Computed values

[r2SCAN] La2Pd4Ga3Si (space group P-4m2): volume of the conventional unit cell = 193.1 Å³, number of formula units Z = 1
[PET-MAD-S 1.6 (machine-learned potential)] cubic Pt-Ag compound PtAg (space group Pm-3m, No. 221): unit cell volume = 32.75 Å³, number of formula units Z = 1
[r2SCAN] monoclinic Y-Ir-Pb compound Y4Ir2Pb5 (space group P2/m, No. 10): unit-cell volume = 284.7 Å³, number of atoms in the cell = 11
[HSE06+D3] monoclinic Bi4 S1 Te5 (space group Cm, No. 8): cell volume V = 624.6 Å³, number of formula units Z = 2
[r2SCAN] alpha-zirconium (space group P63/mmc, No. 194): volume of the conventional unit cell (2 atoms) = 47.01 Å³, volume per atom = 23.50 Å³
[AM05] Sn3SSeTe (space group P3m1): conventional cell volume = 161.9 Å³, number of formula units Z = 1
[PBEsol] Pd7Al (space group I4/mmm): unit-cell volume (Z = 2) = 230.7 Å³
[rVV10] monoclinic C7H7NO2Te4 (space group P21/c, No. 14): cell volume (Z = 4) = 1226 Å³